DFT results

SbO(AsO4) in P212121, #19 was studied in Boltzmann equation in the hybrid HSE06, where its share of the lattice thermal conductivity that is tunnelling between modes at 300 K by the Boltzmann equation in HSE06 equals 6.20 %, its ratio of the best direction's lattice thermal conductivity to the worst's at 300 K by the Boltzmann equation in HSE06 equals 2.67, its lattice thermal conductivity in its worst direction at 300 K by the Boltzmann equation in HSE06 equals 2.67 W/(m K), its mean width of the phonons, as a share of their frequency, at 300 K by the Boltzmann equation in HSE06 equals 1.50 % and its mean lattice thermal conductivity in HSE06 at 300 K equals 4.48 W/(m K).